DFT results

zirconium tin carbide MAX phase by r²SCAN → percentage change in lattice constant a for a volume change of 1% 0.35, percent change in lattice parameter c per 1% change in volume 0.29
BaCaCu2P2 [P-3m1] by r²SCAN → wavenumber of the lowest-lying optical phonon at the Brillouin zone centre (negative if imaginary) 90.34 1/cm
Au2SiS3 [P-1] by r2SCAN+rVV10 → shear elastic modulus 9 GPa, Young modulus 23 GPa
Ni6RuCu intermetallic [P4/mmm] by r²SCAN (remark: metallic, and in good metals electrons carry most of the heat) → B/G ratio 2.31, speed of sound (longitudinal) 5.89 km/s, transverse acoustic velocity 3.09 km/s, Debye velocity 3.45 km/s, T_Debye 460 K, κL,min 1.3 W m-1 K-1
zirconium tungstate [P-3m1] by GW (G₀W₀@r2SCAN) → theoretical band-gap energy 5.8 eV; vs experimental value: ZrW2O8 (P213): band gap = 4.0 eV (powder)
ordered Mg0.5Cd0.25Zn0.25O [I-42m], T = 600 K by r²SCAN → grain-interior phonon thermal conductivity parallel to a at 100 nm grain size 8.2 W m-1 K-1, intragranular κ_lat along the b axis (grain size 100 nm) 8.2 W m-1 K-1, lattice contribution to the thermal conductivity along c within one grain of size 100 nm 4.0 W m-1 K-1
lanthanum gallium selenide LaGaSe2 [Pm] by HSE06+D3 → V/N 23 A^3/atom
NiFe2(PO4)2 [P2_1/c] by r2SCAN+U → energy above the ground-state hull 0.0 meV/atom, density 4.04 g/cm3
cadmium gallium chloride CdGa2Cl4 [Pbam] by r2SCAN+rVV10 → energy above the ground-state hull 109 meV/atom, cohesive energy Ec 2.85 eV atom⁻¹, density 3.50 g/cm3
CuIn0.5B0.5S2 [I-42d], chemically disordered alloy by r²SCAN → ⟨dNN(In–S)⟩ 2.45 Å, ⟨dNN(B–S)⟩ 1.99 Å
cesium sodium phosphide CsNa2P [Pmmn] by r2SCAN+rVV10 → energy above the ground-state hull 4 meV/atom, cohesive energy Ec 2.07 eV atom⁻¹, density 2.79 g/cm3
Lu2NiSn6 intermetallic [Cmmm] by r²SCAN → unscreened plasma energy of the conduction electrons 4.74 eV, minimum principal-axis bare plasma energy ħω_p,min 2.99 eV, position of the lowest plasmon resonance 14.47 eV, LSPR quality factor −ε′/ε″ (λ = 633 nm) 0.23, opaque-surface solar absorptance α_sol 36 %, T_lum (film thickness 10 nm) 19 %
rubidium gold oxide Rb7Au5O2 [Immm], (101) surface plane, top layer a half-occupied layer of Rb, then Au, from the bulk band edges by HSE → surface ionization energy 3.1 eV
YScO3 [Pnma], Zr on Y's site by r2SCAN with HSE06 band edges → ZPL (h⁺ capture at q = 0) 5.04 eV, Franck–Condon relaxation energy on hole trapping by the 0 charge state 1.31 eV, mean phonon energy of the q → q + 1 hole-capture transition with q = 0 55 meV, classical hole capture barrier (q = 0) 2.67 eV, PL band maximum ħω_max for radiative capture of a VBM hole in charge state 0 3.74 eV, free-to-bound emission linewidth at room temperature (hole capture in charge state 0) 0.71 eV
yttrium germanide YGe2 [Cmmm], T = 300 K by r²SCAN (remark: metallic, and in good metals electrons carry most of the heat; the lattice part leaves out scattering by electrons, so may be too high) → electronic thermal conductivity from the Wiedemann–Franz law at room temperature 13 W m-1 K-1, lattice thermal conductivity along the a axis 1.6 W m-1 K-1, lattice thermal conductivity along the b axis 0.72 W m-1 K-1, lattice thermal conductivity κl in the c direction 2.1 W m-1 K-1
silver lead neptunium bromide Ag2PbNpBr8 [P-1] by r2SCAN+rVV10 → energy above the ground-state hull 29 meV/atom, cohesive energy Ec 3.24 eV atom⁻¹, density 5.71 g/cm3, ΔHf (incl. SOC) -1.030 eV atom⁻¹
magnesium aluminum boride Mg2AlB6 [Pbam] by r²SCAN → nearest-neighbour spacing d(B–B) 1.71 Å, nearest-neighbour Al–B distance 2.25 Å, nearest-neighbour Mg–B distance 2.43 Å
sapphire (aluminum(III) oxide) by HSE → high-frequency dielectric constant ε∞ 3.05, index of refraction (n) 1.75, optical birefringence 0.007, below-gap reflectance 0.074, αel 4.11 Å³ per formula unit; vs experimental value: electronic permittivity = 3.1 (single crystal, 300 K), refractive index = 1.76 (corundum, average value), size of the birefringence = 0.008 (corundum, ruby and sapphire varieties)
Mg3CuGa3 intermetallic [C2/m] by r²SCAN → electric field gradient Vzz at Cu 2.51 ×10²¹ V/m², asymmetry parameter η of the Cu EFG tensor 0.47, Cu quadrupolar coupling constant CQ (absolute value) 13.4 MHz, Cu NQR frequency ν_NQR (highest line) 6.93 MHz
sodium cobalt gallium fluoride NaCoGaF6 [P-31c] by r2SCAN+U → net spin moment 0.3 Bohr magnetons per atom
copper sesquioxide [Fdd2] by r²SCAN → Frohlich constant for electrons 0.096, e⁻ polaron binding energy 5.9 meV, polaron mass for electrons 1.2 mₑ, average longitudinal optical (LO) phonon energy 61 meV
BaZnGeSe4 [Ama2], (100) surface plane, top layer a half-occupied layer of Ba, then Se, from the bulk band edges by HSE → surface electron affinity (EA) 2.1 eV
InAl5P4As2 [P3m1] by r²SCAN → lattice parameter a 3.964 Å, c-axis length 19.51 Å, density 3.275 g/cm3, mean nearest-neighbour distance 2.407 Å
C11b FeAl2 by r²SCAN → density 4.81 g/cm3, E_compound − E_competing phases -21 meV/atom, cohesive energy Ec 4.21 eV atom⁻¹, N(EF) 0.01 per eV per atom